DFT results

compound, space group, functional, result, measured
EuPt3In2, P6/mmm, DFT (PBE), mass density 12.66 g/cm³; decomposition energy ΔEd (compound minus competing phases) 78 meV atom⁻¹; cohesive energy per atom 4.51 eV atom⁻¹; total DOS at the Fermi energy 0.47 per eV per atom, -
CaC2-type lutetium dicarbide, -, vdW-DF-cx, electronic density of states near the Fermi level (within about 0.2 eV) 0.230 states/eV per atom; mean Fermi speed 10.23 10⁵ m/s, -
K2AgAs, Cmcm, vdW-DF3-opt2, heat of formation -0.43 eV atom⁻¹, -
TaCuB4, P6/mmm, r2SCAN meta-GGA, net magnetization 0.00 μ_B/atom, -
LuMnFe2Be2, Cmmm, DFT (PBE), net magnetization 0.76 μ_B/atom, -
NdScO3, Pnma, r2SCAN meta-GGA, mass density 6.07 g/cm³; decomposition energy ΔEd (compound minus competing phases) -47 meV atom⁻¹, "density = 6.122 g/cm³ (perovskite, from unit-cell volume)"
CuV3S6, R3, r2SCAN meta-GGA, mass density 3.83 g/cm³; decomposition energy ΔEd (compound minus competing phases) 62 meV atom⁻¹; cohesive energy per atom 4.53 eV atom⁻¹; total DOS at the Fermi energy 0.17 per eV per atom, -
Ba3Sc2H2O5, I4/mmm, r²SCAN+rVV10, mass density 5.04 g/cm³; decomposition energy ΔEd (compound minus competing phases) -12 meV atom⁻¹; cohesive energy per atom 5.69 eV atom⁻¹, -
B2NP, P3m1, GW (G0W0 from PBE), calculated lowest direct band-gap energy E_dir 1.958 eV, -
Nb2CCl2, R-3m, "the learned potential PET-MAD, at its own relaxed structure and not DFT's", "volume after relaxation with a machine learning potential 16.25 Å³ per atom; E_f (MLIP energies, MLIP-relaxed geometries) -1.106 eV atom⁻¹; energy relative to competing phases from a machine-learning potential at its own optimized geometries 125 meV atom⁻¹", -
Ac2CuIn, P4/mmm, r2SCAN meta-GGA, net magnetization 0.00 μ_B/atom, -
ordered LaAs0.25P0.75, Pm-3m, DFT-LDA, Hill shear modulus 46.50 GPa; E_Hill 116.9 GPa; highest Γ-point phonon frequency of the simulation cell 213.7 cm-1; alloy formation enthalpy from the Fm-3m parent compounds LaP and LaAs 5.529 meV atom⁻¹; isotropic Poisson ratio (VRH) 0.257; longitudinal acoustic velocity (polycrystalline average) 5.022 km s⁻¹, -